DFT results

* PtYSi [#109]: r2SCAN mean Bader basin volume (Y) 15.1 Å³, mean Bader basin volume (Pt) 28.5 Å³, mean Bader basin volume (Si) 16.5 Å³
* La₂BaO₄ [#63]: r2SCAN mean Bader basin volume (Ba) 24.2 Å³, mean Bader basin volume (La) 19.2 Å³, mean Bader basin volume (O) 16.6 Å³
* In₂Ru₃La₅ [#199]: r2SCAN mean Bader basin volume (La) 24.7 Å³, mean Bader basin volume (Ru) 27.6 Å³, mean Bader basin volume (In) 26.7 Å³
* Al₂₃Ni₆Gd₄ [#12]: r2SCAN mean Bader basin volume (Gd) 17.9 Å³, mean Bader basin volume (Ni) 28.1 Å³, mean Bader basin volume (Al) 12.9 Å³
* yellow-phase RbSnI3 [Pnma]: r2SCAN+rVV10 mean Bader basin volume (Rb) 30.0 Å³, mean Bader basin volume (Sn) 25.5 Å³, mean Bader basin volume (I) 50.3 Å³
* ZnCoFeTa [#216]: r2SCAN mean Bader basin volume (Ta) 14.2 Å³, mean Bader basin volume (Fe) 12.9 Å³, mean Bader basin volume (Co) 13.2 Å³, mean Bader basin volume (Zn) 12.0 Å³
* Sn₂Mg₃Sr [#12]: r2SCAN mean Bader basin volume (Sr) 22.6 Å³, mean Bader basin volume (Mg) 10.1 Å³, mean Bader basin volume (Sn) 56.1 Å³
* CoScB₂ [#62]: r2SCAN mean Bader basin volume (Sc) 9.6 Å³, mean Bader basin volume (Co) 12.0 Å³, mean Bader basin volume (B) 9.2 Å³
* AuCu₄Dy [#216]: r2SCAN mean Bader basin volume (Dy) 14.7 Å³, mean Bader basin volume (Cu) 12.9 Å³, mean Bader basin volume (Au) 21.4 Å³
* Bi₃Pd₂Sr₃ [#63]: r2SCAN+rVV10 mean Bader basin volume (Sr) 20.7 Å³, mean Bader basin volume (Pd) 27.2 Å³, mean Bader basin volume (Bi) 37.2 Å³
* AuLa₆Se₅ [#12]: r2SCAN+rVV10 mean Bader basin volume (La) 23.4 Å³, mean Bader basin volume (Au) 37.6 Å³, mean Bader basin volume (Se) 32.8 Å³
* TiCs₂Cl₂F₄ [#12]: r2SCAN+rVV10 mean Bader basin volume (Cs) 35.9 Å³, mean Bader basin volume (Ti) 7.0 Å³, mean Bader basin volume (Cl) 30.2 Å³, mean Bader basin volume (F) 16.2 Å³
* Zn₂Ir₂Sr [#139]: r2SCAN mean Bader basin volume (Sr) 17.4 Å³, mean Bader basin volume (Ir) 24.9 Å³, mean Bader basin volume (Zn) 14.2 Å³
* Ca5Al2Ge2N8 [Pbcn]: r2SCAN mean Bader basin volume (Ca) 12.5 Å³, mean Bader basin volume (Al) 3.9 Å³, mean Bader basin volume (Ge) 9.3 Å³, mean Bader basin volume (N) 17.5 Å³
* SbI2Cl [Imm2]: r2SCAN+rVV10 mean Bader basin volume (Sb) 22.7 Å³, mean Bader basin volume (I) 47.9 Å³, mean Bader basin volume (Cl) 34.7 Å³
* BaMnS3 [C2/c]: r2SCAN mean Bader basin volume (Ba) 26.2 Å³, mean Bader basin volume (Mn) 8.9 Å³, mean Bader basin volume (S) 25.7 Å³
* V6GaAl2 [P-1]: r2SCAN mean Bader basin volume (V) 13.0 Å³, mean Bader basin volume (Ga) 17.6 Å³, mean Bader basin volume (Al) 14.5 Å³
* Ir₆Ni₅V [#71]: r2SCAN mean Bader basin volume (V) 8.2 Å³, mean Bader basin volume (Ni) 9.7 Å³, mean Bader basin volume (Ir) 15.8 Å³
* Pd3AuSb6Te2 [R-3]: r2SCAN mean Bader basin volume (Pd) 19.5 Å³, mean Bader basin volume (Au) 23.6 Å³, mean Bader basin volume (Sb) 25.4 Å³, mean Bader basin volume (Te) 27.0 Å³
* PtCoAsO₆ [#163]: r2SCAN+U mean Bader basin volume (Co) 9.0 Å³, mean Bader basin volume (Pt) 11.9 Å³, mean Bader basin volume (As) 5.9 Å³, mean Bader basin volume (O) 11.0 Å³
* Ga₂Au₄Cu [#166]: r2SCAN mean Bader basin volume (Cu) 11.1 Å³, mean Bader basin volume (Au) 20.8 Å³, mean Bader basin volume (Ga) 11.9 Å³
* Ga₇Pd₂Sc₃ [#65]: r2SCAN mean Bader basin volume (Sc) 12.2 Å³, mean Bader basin volume (Pd) 22.8 Å³, mean Bader basin volume (Ga) 18.5 Å³
* InAg₄Sb [#216]: r2SCAN mean Bader basin volume (Ag) 18.4 Å³, mean Bader basin volume (In) 22.1 Å³, mean Bader basin volume (Sb) 27.1 Å³
* Zn₂Y₂Se [#166]: r2SCAN mean Bader basin volume (Y) 16.7 Å³, mean Bader basin volume (Zn) 22.2 Å³, mean Bader basin volume (Se) 32.8 Å³
* GaRu₅Hf₂Si₂ [#127]: r2SCAN mean Bader basin volume (Hf) 13.0 Å³, mean Bader basin volume (Ru) 18.2 Å³, mean Bader basin volume (Ga) 12.5 Å³, mean Bader basin volume (Si) 9.3 Å³
* VCoKS₃ [#11]: r2SCAN mean Bader basin volume (K) 20.5 Å³, mean Bader basin volume (Co) 11.2 Å³, mean Bader basin volume (V) 9.3 Å³, mean Bader basin volume (S) 26.0 Å³
* SnNi₇As₂ [#139]: r2SCAN mean Bader basin volume (Ni) 11.9 Å³, mean Bader basin volume (Sn) 15.4 Å³, mean Bader basin volume (As) 15.2 Å³
* Na₃CrAsO₇C [#11]: r2SCAN+U mean Bader basin volume (Na) 8.6 Å³, mean Bader basin volume (Cr) 10.9 Å³, mean Bader basin volume (C) 3.6 Å³, mean Bader basin volume (As) 7.8 Å³, mean Bader basin volume (O) 16.2 Å³
* Pt₇Pd₂Ca₂Sr [#166]: r2SCAN mean Bader basin volume (Sr) 17.2 Å³, mean Bader basin volume (Ca) 12.6 Å³, mean Bader basin volume (Pd) 17.3 Å³, mean Bader basin volume (Pt) 20.8 Å³
* Ir₂Rh₃Ni₂ [#2]: r2SCAN mean Bader basin volume (Ni) 10.2 Å³, mean Bader basin volume (Rh) 13.6 Å³, mean Bader basin volume (Ir) 15.2 Å³
* C14H14N2O [P-1]: r2SCAN+rVV10 mean Bader basin volume (C) 9.2 Å³, mean Bader basin volume (H) 6.5 Å³, mean Bader basin volume (O) 16.2 Å³, mean Bader basin volume (N) 16.8 Å³
* Hg3SnH4 [P-1]: r2SCAN mean Bader basin volume (Hg) 31.5 Å³, mean Bader basin volume (Sn) 27.1 Å³, mean Bader basin volume (H) 8.0 Å³